K3Mo2O8 [No. 12]
functional: r2SCAN+U
cell volume V: 448.5 Å³
number of atoms in the cell: 26